Calculated properties

Q: What does r2SCAN meta-GGA give for rhombohedral MoCa3O6 in R-3, No. 148?
A: The isotropic average of the static dielectric tensor is 15.4, the mean polar phonon frequency is 78 meV and the average phonon energy is 43 meV.

Q: What does r2SCAN meta-GGA give for rhombohedral NbLiO2 in R3m, No. 160?
A: The isotropic average of the static dielectric tensor is 14.3, the mean polar phonon frequency is 62 meV and the average phonon energy is 49 meV.

Task: estimate the r2SCAN meta-GGA result for orthorhombic BeHgSe2 in Pna2_1, No. 33.
Answer: isotropic average of the static dielectric tensor 13.9, mean polar phonon frequency 20 meV and average phonon energy 25 meV

Task: estimate the r2SCAN meta-GGA result for α-quartz SiO2 in P3221.
Answer: isotropic average of the static dielectric tensor 4.4, mean polar phonon frequency 105 meV and average phonon energy 71 meV
When it is measured, the static permittivity is 4.5 (hexagonal, at 1 MHz).

Task: estimate the r2SCAN meta-GGA result for hexagonal Al5C3N in P6_3/mmc, No. 194.
Answer: isotropic average of the static dielectric tensor 17.5, mean polar phonon frequency 83 meV and average phonon energy 60 meV